Simulation summary

Formula & Symmetry & Functional & Remark & Result \\
\hline
barium zinc tungstate (Ba2ZnWO6) & Fm-3m & PBEsol & - & magnetic moment 0.00 μB/formula unit \\
InFeVBr6 & P312 & r2SCAN & not the ground state; doubtful: the run may have ended in a false, metastable or unconverged electronic or spin state & total magnetic moment 6.62 μB/formula unit \\
NiAs-type PtSb & P63/mmc & r2SCAN-L & - & magnetic moment 0.00 μB per formula unit \\
NiPtCu3 & Pnma & r2SCAN & - & total spin moment 0.52 μB/formula unit \\
BaCoGe2O6 & I4/m & r2SCAN+U & - & net magnetic moment 0.00 μB/formula unit \\
K2TiO2(O2) & Cmcm & HSE06 & - & magnetic moment 0.00 μB per formula unit \\
Sr4TiN4 & P-1 & HSE06 & - & magnetic moment per formula unit 0.00 μB \\
Sc2V2O7 & C2/m & mTASK & - & total magnetic moment per formula unit 2.00 Bohr magnetons \\
Ca19In8N7 & Fm-3m & r2SCAN & the magnetic order is undecided & total spin moment 0.75 μB/formula unit \\
LaCoCuSi2 & I-4m2 & PBEsol & - & total spin moment 0.62 μB/formula unit \\
Fe5NiC2 & C2 & PBEsol & another spin order may be lower & total magnetic moment per formula unit 8.68 μB \\
Ir2SnTe & P-6m2 & r2SCAN & - & magnetic moment 0.00 μB per formula unit \\
BaCaSbH & P4/nmm & r2SCAN+rVV10 & - & total magnetic moment 0.00 μB per formula unit \\
Sr3V4O12 & Im-3m & r2SCAN & - & magnetic moment 0.00 μB per formula unit \\
Mn2CdHgS3Se & Pm & PBEsol & not the ground state & magnetic moment per formula unit 10.0 μB \\
Pa2GaSb3 & P-4m2 & r2SCAN+rVV10 & - & total magnetic moment 0.00 μB/formula unit \\
D03 Fe3Co & Fm-3m & r2SCAN & - & magnetic moment 9.73 μB per formula unit \\
CrNi5 & P4/mmm & MS-B86bl & another spin order may be lower & net magnetic moment 2.78 μB/formula unit \\
Sc6SbSe4 & C2/m & r2SCAN & - & magnetic moment 0.00 μB/formula unit \\
TlUF6 & R-3m & r2SCAN & the magnetic order is undecided & total spin moment per formula unit 1.00 μB \\
HfTi3Al2 & P-6m2 & r2SCAN & - & magnetic moment per formula unit 0.00 μB \\
VTa2NbO8 & Pmmm & PBEsol & another spin order may be lower & total magnetic moment per formula unit 2.34 Bohr magnetons \\
Mg2CuF8 & C2/m & r2SCAN & another spin order may be lower & magnetic moment per formula unit 1.00 μB \\
Ba2Mn4As2Te3 & I4/mmm & r2SCAN+rVV10 & - & magnetic moment per formula unit 0.00 μB \\